Simulation summary

Within DFT (r2SCAN), strontium tellurite (space group P2_1/c, no. 14) is found to have a bulk modulus of 48 GPa.

K2SnO2 (space group P2_12_12_1, no. 19) was studied in DFT (r2SCAN) (remark: signs depend on the cell's orientation), where its linear electro-optic coefficient r63 equals 0.70 pm/V, its linear electro-optic coefficient r52 equals 0.28 pm/V and its linear electro-optic coefficient r41 equals 0.02 pm/V.

Within DFT-PBEsol, WMo4Si3 (space group I4/mcm, no. 140) is found to have a reflectivity R(λ = 589 nm) of 49.18 %, an index of refraction at 589 nm of 3.626, an index of refraction at 193 nm of 2.335 and an extinction coefficient at 193 nm of 2.093.

Within r²SCAN+rVV10 with HSE06 band edges, a film of Zr(0001) on CuInSe2(101) (remark: this method failed a lab check: a barrier's change between two metals on one substrate) is found to have an n-type SBH of 0.27 eV and a p-type SBH of 0.48 eV.

Within r²SCAN+rVV10, a film of Al(111) on Ca3BN3(110) (remark: this method failed a lab check: work of separation) is found to have a work of separation of 1.14 J m-2.

amorphous Ge11Se18Te71 was studied in r²SCAN with HSE06's shift (remark: a learned potential made the glass; this method failed a lab check: Tauc gap, between like materials), where its calculated E_Tauc equals 0.688 eV.

Within DFT (r2SCAN), CsBe2P3O10 (space group C2/c) is found to have a main component Vzz of the EFG tensor at Cs of -5.25 ×10²¹ V/m², an electric field gradient asymmetry η at the cesium nucleus of 0.75, a magnitude of the Cs quadrupole coupling constant of 0.435 MHz, a highest zero-field quadrupole resonance frequency of the Cs nuclei of 0.088 MHz, a main component Vzz of the EFG tensor at Be of 0.166 ×10²¹ V/m² and an electric field gradient asymmetry η at the beryllium nucleus of 0.53.

The (001) face of CaCu4P2 (space group P4_2/mnm, no. 136) (t_film = 3.7 Å) was studied in DFT-PBEsol, where its surface electron affinity χ equals 3.77 eV.

C34H28Cl4Cu2N2O8 (space group P-1) was studied in r²SCAN+rVV10 shifted to the HSE06 gap, where its photon energy at which the direct absorption coefficient reaches 1 μm⁻¹ equals 4.54 eV, its calculated offset of the absorption onset above the band gap equals 0.53 eV, its photon energy at which the direct absorption coefficient reaches 10 μm⁻¹ equals 5.20 eV, its direct absorption coefficient at 589 nm equals 0.00 per μm and its photovoltaic efficiency limit of a 0.5 μm film from direct optical transitions equals 0.0 %.

Within DFT (r2SCAN), TaPd6Au5 (space group Cmmm, no. 65) is found to have an optical absorption per unit volume of a small spherical particle in water between 400 and 700 nm of 12 μm²/μm³ and an optical absorption per unit volume of a small spherical particle in water between 700 and 1350 nm of 3.9 μm²/μm³.

CuAlCr4Se8 (space group F-43m, no. 216) (at 600 kelvin) was studied in DFT (r2SCAN), where its frequency below which phonons contribute 50% of κL equals 44 1/cm and its frequency below which phonons contribute 90% of κL equals 88 1/cm.

Within r²SCAN+U+rVV10, NaNi4(CO3)3(OH)3·3H2O (space group P63) is found to have a ratio of bulk modulus to shear modulus of 1.83, a compressional wave velocity of 6.11 km/s, a transverse elastic wave velocity vt of 3.43 km/s, an average elastic wave velocity vm of 3.82 km/s, a Debye temperature TD of 554 K and a minimum lattice thermal conductivity of 1.7 W/(m K).

Within r²SCAN+rVV10, C10H16Ag2I4N4 (space group P-1, no. 2) is found to have an E_hull of 193 meV/atom, an E_coh of 4.19 eV/atom, a mass density of 3.20 g/cm3 and an E_form (SOC) of -0.137 eV/atom.

LaBiFe2O6 (space group Pmn2_1, no. 31) was studied in DFT (r2SCAN), where its bulk modulus equals 145 GPa.

Valence-band holes in 1:2 ordered perovskite barium magnesium tantalate was studied in HSE06 + SOC, where its Seebeck coefficient S at T = 600 K and doping concentration 1e+18 cm⁻³ equals 805 μV/K, its Seebeck coefficient S at T = 600 K and doping concentration 1e+19 cm⁻³ equals 606 μV/K, its Seebeck coefficient S at T = 600 K and doping concentration 1e+20 cm⁻³ equals 408 μV/K and its Seebeck coefficient S at T = 600 K and doping concentration 1e+21 cm⁻³ equals 211 μV/K.

Within DFT (r2SCAN), SrAg2As2 (space group I4/mmm, no. 139) is found to have a density of states at the Fermi energy of 0.36 per eV per atom.